DFT results

crystal & space group & functional & result \\
\hline
orthorhombic Cu1 Lu1 Rb1 Se3 & Cmcm & r2SCAN+rVV10 & absorptive part of the interband relative permittivity at 3 eV 0.57; absorptive part of the interband relative permittivity at 5 eV 3.5 \\
tetragonal Au8 Cr1 & I4/mmm & DFT (PBEsol) & single-crystal elastic constant C13 157.0 GPa; single-crystal elastic constant C33 187.2 GPa; single-crystal elastic constant C44 38.95 GPa; largest local magnetic moment (spin contribution) 3.710 μB; ν (Hill average) 0.425; longitudinal acoustic velocity (polycrystalline average) 3.366 km s⁻¹ \\